First-principles data

Sc2InN3 in I4/mmm by PBEsol on HSE06 bands + SOC (remark: doubtful) -> hole mobility at 300 K (mean over directions) 155.8 cm²/(V s), hole mobility at 300 K (in the basal plane) 232.4 cm²/(V s)
ordered AlAs₀.₅Sb₀.₅ in No. 115, (001) in-plane biaxial strain of +1% by PBEsol on HSE06 bands + SOC (remark: doubtful) -> hole mobility at 300 K (mean over directions) 307.5 cm²/(V s), hole mobility at 300 K (in the strained plane, on average) 320.2 cm²/(V s), hole mobility at 300 K (normal to the strained plane) 282.1 cm²/(V s)